## thallium niobium oxide (Tl₂Nb₂O₇) (No. 46)
SCAN results
conventional cell volume: 610.3 Å³
number of formula units Z: 4

## C₇H₁₀CuF₆NS₂ (No. 15)
r2SCAN+rVV10 results
cell volume (Z = 4): 1149 Å³

## scheelite-type SrMoO₄
r²SCAN results
conventional cell volume (Z = 4): 350.9 Å³

## cerium thorium oxide (Ce₂ThO₆) (No. 71)
r²SCAN results
volume of the unit cell: 248.9 Å³
number of atoms in the cell: 18

## CoNb4C2S4 (P2/m)
r²SCAN results
unit cell volume (11 atoms): 161.3 Å³

## Lu-Mn-Sn compound LuMn₂Sn₂ (No. 139)
PET-OMat-S (machine-learned potential) results
remark: not the ground state
unit cell volume: 203.1 Å³
number of atoms in the cell: 10

## palladium selenide (Pd₃Se₂) (No. 155)
r²SCAN results
volume of the conventional unit cell (hexagonal axes, Z = 3): 283.6 Å³

## Mg₂ZnCdPt₂O₈ (No. 44)
HSE results
cell volume: 323.7 Å³
number of formula units Z: 2

## barium niobium tin oxide (Ba₃Nb₂SnO₉) (No. 164)
SevenNet-0 (machine-learned potential) results
conventional cell volume (Z = 1): 219.7 Å³

## VNb2WC4 (Pmm2)
GGA-PBEsol results
volume of the unit cell: 84.04 Å³
number of formula units Z: 1
volume per atom: 10.50 Å³

## Ag₂Ga₂SSe₃ (No. 156)
PBE+D3(BJ) results
cell volume V: 192.9 Å³
number of formula units Z: 1

## calcium copper aluminum antimonide (CaCuAlSb₂) (No. 156)
SevenNet-0 (machine-learned potential) results
conventional cell volume (Z = 1): 131.7 Å³